With r²SCAN, we obtain for SnCoMgLa₂ (P4/mmm) a resistivity–mean free path product along the worst axis of 43.1 ×10⁻¹⁶ Ω m².

With r²SCAN, we obtain for RhFeTa₂ (P4/mmm) a resistivity–mean free path product along the worst axis of 25.4 ×10⁻¹⁶ Ω m² and a current spin polarization of 4 %.

With r²SCAN, we obtain for LaIr6Ge3Si (P-6m2) a resistivity–mean free path product along the worst axis of 28.7 ×10⁻¹⁶ Ω m².

With r²SCAN, we obtain for CdZr (P4/nmm) a resistivity–mean free path product along the worst axis of 22.3 ×10⁻¹⁶ Ω m².

Calculations on Au₂Ag₂Ca₅ (Cmce) with r²SCAN yield a resistivity–mean free path product along the worst axis of 27.5 ×10⁻¹⁶ Ω m².

Calculations on Al₆Cu₆La (Immm) with r²SCAN yield a resistivity–mean free path product along the worst axis of 18.5 ×10⁻¹⁶ Ω m².

Calculations on Al₄RuMg (Pmma) with r²SCAN yield a resistivity–mean free path product along the worst axis of 24.0 ×10⁻¹⁶ Ω m².

Calculations on Ti₉C₂N₄ (P3̄c1) with r²SCAN yield a resistivity–mean free path product along the worst axis of 17.4 ×10⁻¹⁶ Ω m².

Calculations on Fe₄VTa₅ (P4/mmm) with r²SCAN yield a resistivity–mean free path product along the worst axis of 25.7 ×10⁻¹⁶ Ω m² and a current spin polarization of 32 %.

With r²SCAN, we obtain for SnPt₂ (I4/mmm) a resistivity–mean free path product along the worst axis of 11.4 ×10⁻¹⁶ Ω m².

With r²SCAN, we obtain for AgCu₄Pd₇ (C2/m) a resistivity–mean free path product along the worst axis of 16.0 ×10⁻¹⁶ Ω m².

Calculations on AgYbCaSi₃ (Fmmm) with r²SCAN yield a resistivity–mean free path product along the worst axis of 71.1 ×10⁻¹⁶ Ω m².

Calculations on FeMn₂Se₄ (C2/m) with r²SCAN yield a resistivity–mean free path product along the worst axis of 62.8 ×10⁻¹⁶ Ω m² and a current spin polarization of 100 %.

With r²SCAN, we obtain for SnCu₂La (P6₃/mmc) a resistivity–mean free path product along the worst axis of 17.9 ×10⁻¹⁶ Ω m².

With r²SCAN, we obtain for Ru₆Ta₅Ti (Immm) a resistivity–mean free path product along the worst axis of 16.3 ×10⁻¹⁶ Ω m².

Calculations on CaBa (P4/nmm) with r²SCAN yield a resistivity–mean free path product along the worst axis of 61.6 ×10⁻¹⁶ Ω m².

Calculations on Ba5Zn5In (P-6m2) with r²SCAN yield a resistivity–mean free path product along the worst axis of 67.1 ×10⁻¹⁶ Ω m².

Calculations on Ni₁₃V₂ (P1̄) with r²SCAN yield a resistivity–mean free path product along the worst axis of 15.2 ×10⁻¹⁶ Ω m² and a current spin polarization of 10 %.

With r²SCAN, we obtain for Ag₄Y₃Ca (P4/mmm) a resistivity–mean free path product along the worst axis of 15.4 ×10⁻¹⁶ Ω m².

With r²SCAN, we obtain for Ni₂CaP₄ (Fddd) a resistivity–mean free path product along the worst axis of 33.3 ×10⁻¹⁶ Ω m².

With r²SCAN, we obtain for Cr₂Ti₄C₃P₃ (C2/c) a resistivity–mean free path product along the worst axis of 49.6 ×10⁻¹⁶ Ω m².

Calculations on TiPo (P6₃/mmc) with r²SCAN yield a resistivity–mean free path product along the worst axis of 53.3 ×10⁻¹⁶ Ω m².

With r²SCAN, we obtain for MgMnIr2 (P4/mmm) a resistivity–mean free path product along the worst axis of 17.1 ×10⁻¹⁶ Ω m².

Calculations on ThCr2Si2-type Co₂SmSi₂ with r²SCAN yield a resistivity–mean free path product along the worst axis of 18.5 ×10⁻¹⁶ Ω m².

Calculations on AlPd₂Y₂ (Immm) with r²SCAN yield a resistivity–mean free path product along the worst axis of 30.6 ×10⁻¹⁶ Ω m².

Calculations on NiV₂Si₂ (C2/m) with r²SCAN yield a resistivity–mean free path product along the worst axis of 92.6 ×10⁻¹⁶ Ω m².

Calculations on InCu₂BaS₄ (I4̄2m) with r²SCAN yield a resistivity–mean free path product along the worst axis of 104 ×10⁻¹⁶ Ω m² and a current spin polarization of -34 %.

Calculations on Ba2Au4ZnSi3 (P-4m2) with r²SCAN yield a resistivity–mean free path product along the worst axis of 25.4 ×10⁻¹⁶ Ω m².

With r²SCAN, we obtain for Ag₈Pd₄Sr (I4/mmm) a resistivity–mean free path product along the worst axis of 16.0 ×10⁻¹⁶ Ω m².

Calculations on AgPtBa (P6̄m2) with r²SCAN yield a resistivity–mean free path product along the worst axis of 67.1 ×10⁻¹⁶ Ω m².

With r²SCAN, we obtain for LiGe (I4₁/a) a resistivity–mean free path product along the worst axis of 178 ×10⁻¹⁶ Ω m².

Calculations on Zn₅Cu₂Ni (I4/mmm) with r²SCAN yield a resistivity–mean free path product along the worst axis of 8.53 ×10⁻¹⁶ Ω m².